Ru₂Co₁₅Lu₂ (#8); DFT-r2SCAN; unit cell volume 483.7 Å³; number of atoms in the cell 38
Y₂TeS (#160); DFT-r2SCAN; unit cell volume (hexagonal axes) 300.0 Å³; number of formula units Z 3